Computed values

At the r²SCAN level, Ba₂Au₂Zn₃ in C2/m, No. 12 shows an energy above the convex hull of 84 meV per atom, an E_coh per atom of 2.64 eV atom⁻¹, a D(E_F) of 0.63 per eV per atom, a Sommerfeld constant without mass enhancement of 10.36 mJ/(mol K²), a mass per unit volume of 8.22 g/cc and a formation energy per atom including spin-orbit coupling of -0.458 eV atom⁻¹. According to PBEsol+DMFT, W₃Co in Pm-3n, No. 223 (on the lattice of V3Co) has a Sommerfeld coefficient γ of 11.812 mJ/(mol K²). At the PBEsol+DMFT level, NiSb₄Te₇ in P-3m1, No. 164 shows a Sommerfeld coefficient γ of 23.44 mJ/(mol K²). According to r²SCAN, LaLuO2 in R-3m has an energy above the convex hull of 65 meV per atom, an E_coh per atom of 6.61 eV atom⁻¹, a D(E_F) of 0.16 per eV per atom, a Sommerfeld constant without mass enhancement of 1.52 mJ/(mol K²) and a mass per unit volume of 9.54 g/cc. At the PBEsol+DMFT level, V3AsN in Cmcm shows a Sommerfeld coefficient γ of 12.905 mJ/(mol K²). According to r2SCAN, harmonic, at constant volume, CsLaCdSe3 in Cmcm has a constant-volume heat capacity at 298 K (r2SCAN, harmonic approximation) of 145.8 J/(mol K). At the PBEsol+DMFT level, the (11-20) surface of NiSiP2 in P3m1 (6.9 Å film) shows a Sommerfeld coefficient γ of 6.616 mJ/(mol K²). According to r2SCAN+rVV10, K4Pa3ZrTe8 in R-3m has an energy above the convex hull of 38 meV per atom, an E_coh per atom of 4.30 eV atom⁻¹, a D(E_F) of 0.49 per eV per atom, a Sommerfeld constant without mass enhancement of 18.4 mJ/(mol K²), a mass per unit volume of 5.93 g/cc and a formation energy per atom including spin-orbit coupling of -1.146 eV atom⁻¹. At the r²SCAN level, Cr₂FeN in Cmcm, No. 63 shows an energy above the convex hull of 277 meV per atom, an E_coh per atom of 4.26 eV atom⁻¹, a D(E_F) of 0.42 per eV per atom, a Sommerfeld constant without mass enhancement of 3.96 mJ/(mol K²) and a mass per unit volume of 6.68 g/cc. According to r²SCAN, RuO₂F₂ in P4₁2₁2, No. 92 has an energy above the convex hull of 99 meV per atom, an E_coh per atom of 4.03 eV atom⁻¹, a D(E_F) of 0.35 per eV per atom, a Sommerfeld constant without mass enhancement of 4.15 mJ/(mol K²) and a mass per unit volume of 4.78 g/cc. At the r²SCAN level, La₅Y₃O₁₂ in I2₁2₁2₁, No. 24 shows a heat capacity at 50 K and constant volume of 70 J/(mol K), a heat capacity at 100 K and constant volume of 196 J/(mol K), a heat capacity at 200 K and constant volume of 358 J/(mol K), a heat capacity at 298 K and constant volume of 422 J/(mol K), a heat capacity at 600 K and constant volume of 478 J/(mol K) and a heat capacity at 1000 K and constant volume of 490 J/(mol K). At the r²SCAN level, Na2MnCr2Se6 in C2/m shows a heat capacity at 50 K and constant volume of 77 J/(mol K), a heat capacity at 100 K and constant volume of 176 J/(mol K), a heat capacity at 200 K and constant volume of 242 J/(mol K), a heat capacity at 298 K and constant volume of 258 J/(mol K), a heat capacity at 600 K and constant volume of 271 J/(mol K) and a heat capacity at 1000 K and constant volume of 273 J/(mol K). At the r²SCAN level, Mg₈IrIn₂ in Immm, No. 71 shows an energy above the convex hull of 12 meV per atom, an E_coh per atom of 2.52 eV atom⁻¹, a D(E_F) of 0.30 per eV per atom, a Sommerfeld constant without mass enhancement of 7.8 mJ/(mol K²), a mass per unit volume of 4.43 g/cc and a formation energy per atom including spin-orbit coupling of -0.194 eV atom⁻¹. At the r²SCAN level, Hf5CuSb3 in P63/mcm shows an energy above the convex hull of 0.0 meV per atom, an E_coh per atom of 5.36 eV atom⁻¹, a D(E_F) of 0.42 per eV per atom, a Sommerfeld constant without mass enhancement of 8.82 mJ/(mol K²), a mass per unit volume of 12.16 g/cc and a formation energy per atom including spin-orbit coupling of -0.548 eV atom⁻¹. According to r2SCAN+rVV10, BaPdSe₂ in Cmcm, No. 63 has a heat capacity at 50 K and constant volume of 45.6 J/(mol K), a heat capacity at 100 K and constant volume of 76.0 J/(mol K), a heat capacity at 200 K and constant volume of 92.4 J/(mol K), a heat capacity at 298 K and constant volume of 96.4 J/(mol K), a heat capacity at 600 K and constant volume of 98.8 J/(mol K) and a heat capacity at 1000 K and constant volume of 99.6 J/(mol K). At the r²SCAN level, LaPd₃Ga₄ in P4/mmm, No. 123 shows an energy above the convex hull of 101 meV per atom, an E_coh per atom of 4.13 eV atom⁻¹, a D(E_F) of 0.48 per eV per atom, a Sommerfeld constant without mass enhancement of 8.96 mJ/(mol K²) and a mass per unit volume of 8.10 g/cc.